Calculated properties

[DFT (LDA)] SrNiSnN [P4/nmm, #129]: calculated band gap Eg = 0.0 eV
[hybrid DFT (HSE06)] ThMoTe2O9 [C2/c, #15]: calculated band gap Eg = 4.4 eV
[hybrid DFT (HSE06)] K2HfSe3 [C2/m]: calculated band gap Eg = 2.8 eV
[hybrid DFT (HSE06)] SrAuCuGe2 [I-4m2, #119], +2.25% biaxial strain in (001), no Poisson relaxation: calculated band gap Eg = 0.0 eV
[DFT (r2SCAN)] Co2AlO4 [Imma, #74]: calculated band gap Eg = 1.1 eV
[hybrid DFT (HSE06)] Ag8TeSe6 [Pmn21, #31]: calculated band gap Eg = 0.3 eV
[DFT-PBEsol] Cr5Pb [Cmmm, #65]: calculated band gap Eg = 0.0 eV
[r²SCAN+rVV10] Rh5Cu3 [Cmmm, #65], keeping the Pt5Cu3 lattice: calculated band gap Eg = 0.0 eV
[DD-RSH-CAM with spin-orbit coupling] BiSbO4 [P-1]: calculated band gap Eg = 4.1 eV
[hybrid DFT (HSE06)] Ba5Ga6O14 [Cmc21, #36]: calculated band gap Eg = 4.6 eV
[DFT (r2SCAN)] Cu3IrO5 [P21, #4]: calculated band gap Eg = 0.0 eV
[hybrid DFT (HSE06)] dialuminum trisulfide [Cc, #9]: calculated band gap Eg = 3.6 eV; vs observed: Al2S3 (P61): band gap 4.1 eV
[hybrid DFT (HSE06)] TlMgNpCl6 [P-31c, #163]: calculated band gap Eg = 3.8 eV
[MS1] CaZr2Pd2 [I4/mmm, #139]: calculated band gap Eg = 0.0 eV
[hybrid DFT (HSE06)] PrC6N9 [Cmcm] (remark: 4f levels left out): calculated band gap Eg = 4.9 eV
[DFT-PBEsol] MgSnPBi [I212121, #24]: calculated band gap Eg = 0.0 eV